Computed values

amorphous SiCaOx (Si:Ca = 66:34)
functional: r²SCAN+rVV10
remark: a learned potential made the glass
electronic contribution to the dielectric constant: 2.53
static dielectric constant ε0: 7.96

cesium iron bromide (Cs2FeBr4) in P-1
functional: r²SCAN+U+rVV10
effective mass of holes at 11° to the ac-plane normal: 38 m_e

ZrV3 in Fm-3m
functional: WC
density of states within about 0.2 eV of the Fermi energy: 1.835 states/eV per atom
Fermi velocity averaged over the Fermi surface: 3.291 10⁵ m/s

intermetallic La3CuIn3 in C2/m
functional: r²SCAN
5s-projected electron count per In site in the occupied bands: 1.2
EF-referenced center of mass of the occupied In 5s partial DOS: -5.38 eV
5p-projected electron count per In site in the occupied bands: 2.3
EF-referenced center of mass of the occupied In 5p partial DOS: -1.45 eV

SnSi2As4 in P-42m
functional: r²SCAN shifted to the HSE06 gap
theoretical absorption threshold measured from the band-gap energy: 0.54 eV
direct absorption onset at α = 10 μm⁻¹: 1.74 eV
optical absorption coefficient for vertical transitions at a wavelength of 589 nm: 25 per μm
ideal PCE at 0.5 μm absorber thickness (direct transitions only): 4.0 %

CoFeCl4 in P-42c
functional: r²SCAN+U+rVV10
Nv at 300 K: 3.3e+20 cm^-3
splitting between the top valence band and the next same-spin band: 0.00 eV
energy offset to the valence-band maximum of the other spin channel: 0.66 eV

intermetallic ScAlSn in Cmcm
functional: r²SCAN
Sc-site Vzz: -1.08 ×10²¹ V/m²
Sc quadrupolar asymmetry parameter ηQ: 0.94
Sc quadrupolar coupling constant CQ (absolute value): 5.74 MHz
highest ν_NQR(Sc): 1.11 MHz
Al-site Vzz: 1.82 ×10²¹ V/m²
Al quadrupolar asymmetry parameter ηQ: 0.88

Y6SeO12 in R-3
functional: r²SCAN
Fröhlich coupling constant α for electrons: 2.71
conduction-band polaron binding energy: 195 meV
conduction-band polaron mass: 1.8 m_e
Fröhlich polaron coupling constant for holes: 5.21
hole polaron binding energy: 392 meV
average longitudinal optical (LO) phonon energy: 69 meV

vertical HfNBr/MoTe2 heterostructure of monolayers
functional: r²SCAN+rVV10
interlayer binding energy per unit area: 15.10 meV/Å²
d_interlayer: 3.706 Å
interface dipole: -0.102 eV

PbPaNS2 in P4/nmm
functional: r²SCAN+rVV10
Pa–N nearest-neighbor distance: 2.30 Å
Pb–S nearest-neighbor distance: 2.67 Å

intermetallic Hf2RuPd in P4/mmm
functional: r²SCAN
elastic modulus c11: 282 GPa
elastic modulus c12: 125 GPa
elastic modulus c13: 149 GPa
elastic modulus c33: 235 GPa
elastic modulus c44: 62.2 GPa
elastic modulus c66: 57.8 GPa

silver tetrafluoroaurate in Pmmm, (1,1) superlattice
functional: PBEsol+D3
density of states within about 0.4 eV of the Fermi energy: 0.490 states/eV per atom